r2SCAN+U gives MoHfO$_{4}$ in P$\bar{1}$, no. 2 (remark: the magnetic order is undecided) a magnetic moment of 2.00 μB per formula unit.
r2SCAN+U predicts that LiNiBO3 in P-6 (remark: the magnetic order is undecided) has a total spin moment of 0.67 μB/formula unit.
r2SCAN meta-GGA gives Mo6RuGe in Pm-3 (remark: the magnetic order is undecided) a total spin moment per formula unit of 0.4 μB.
r2SCAN+rVV10 gives Zr$_{3}$Hf$_{2}$N$_{4}$ in P$\bar{3}$m1, no. 164 a net moment per formula unit of 0.00 μB.
HSE12s gives EuGe$_{2}$ in I4/mmm, no. 139 (remark: another spin order may be lower) a magnetic moment of 7.06 μB/formula unit.
r2SCAN meta-GGA predicts that Zr4Ta2C5 in R-3m has a total spin moment of 0.00 μB/formula unit.
DFT (PBEsol) gives CoLaGe in P4/nmm, no. 129 (remark: the magnetic order is undecided) a net magnetic moment of 0.4 μB per formula unit.
r2SCAN+rVV10 gives Hg2CdTe2S in Imm2 a total spin moment per formula unit of 0.00 μB.